r²SCAN predicts that Ti6Si2P in P-62m has a plasma frequency of 2.37 eV, a rms Fermi velocity of 3.21 ×10⁵ m/s, a resistivity times mean free path of 28.9 ×10⁻¹⁶ Ω m², a lowest plasma frequency of 1.68 eV, a highest plasma frequency of 3.35 eV and a resistivity times mean free path along best axis of 14.5 ×10⁻¹⁶ Ω m².

HSE06 gives C11H16N2O6Zn in P1 a calculated band gap of 5.31 eV.

r²SCAN predicts that the glaserite-type Cs₁.₅Na₀.₅MoO₄ (01-11) surface (top layer a half-occupied layer of Cs, then O, from the bulk band edges) has a surface ionization energy of 5.37 eV.

r²SCAN gives NiAu₂Ga₂ in #11 a nearest neighbours (Ni–Ga) of 2.36 Å and a nearest neighbours (Au–Ga) of 2.61 Å.

r²SCAN+rVV10 with HSE06 band edges gives Se on the Te site in ordered Mg₀.₅Zn₀.₅Te₀.₅Se₀.₅ in #160 (optimal growth conditions for forming the defect) a formation energy with Fermi level at valence band top (charge 0) of 0.12 eV.

r²SCAN with HSE06 band edges gives a Nb-for-Mo substitution in Al₂MoO₆ in #136 (remark: further charges may be stable) an emission width at 300 K (electron capture at charge 0) of 0.60 eV.

r²SCAN+rVV10 with HSE06 band edges gives the F-43m AlP(110)/I-42d AgGaTe₂(101) heterointerface a valence offset (film less substrate) of -1.03 eV and a conduction offset (film less substrate) of 0.175 eV.

r²SCAN+rVV10 gives Ba₂InTeSe₅ in #36 a field gradient Vzz (In) of -3.03 ×10²¹ V/m², a field gradient's asymmetry (In) of 0.42, a quadrupole coupling size (In) of 56.5 MHz, a highest NQR line (In) of 9.29 MHz, a field gradient Vzz (Te) of -56.1 ×10²¹ V/m² and a field gradient's asymmetry (Te) of 0.17.

HSE06 gives Sr₂AlTaO₆ in #166 an energy of formation of -3.14 eV per atom.

HSE06 predicts that C₆H₅O₃PSn in #9 has a calculated least direct gap of 4.60 eV, a calculated band gap with spin-orbit coupling of 4.57 eV and a calculated least direct gap with spin-orbit coupling of 4.59 eV.

r²SCAN with spin–orbit coupling predicts that CsCuHgS₂ in #13 has a valence spin splitting of 0.00 meV, a valence spin splitting coefficient α of 0.00 eV Å, a conduction spin splitting of 0.00 meV and a conduction spin splitting coefficient α of 0.00 eV Å.

r²SCAN shifted to the HSE06 gap predicts that Er2CF2 in P-3m1 (remark: 4f levels left out) has a calculated onset above band gap of 0.22 eV, an onset of direct absorption at 10 per μm of 2.33 eV, a direct absorption at 589 nm of 0.00 per μm and an efficiency of an ideal solar cell 0.5 μm thick by direct absorption of 16.3 %.

r²SCAN gives AgPdPtO4 in Imma an energy above hull of 70 meV/atom, a cohesive energy of 3.90 eV/atom, a density of 8.70 g/cm³ and a formation energy with spin-orbit coupling of -0.482 eV/atom.

r²SCAN gives EuZn2Ge2 in I4/mmm a nearest neighbours (Ge–Ge) of 2.51 Å, a nearest neighbours (Zn–Ge) of 2.56 Å and a nearest neighbours (Eu–Ge) of 3.29 Å.

HSE06 predicts that Ca2NiTe4O10Cl2 in P-1 has a lattice constant a of 5.501 Å, a lattice constant b of 7.185 Å and a lattice constant c of 8.774 Å.

r²SCAN+rVV10 gives AuPuBr₄ in #15 a net moment of 0.00 μB per atom.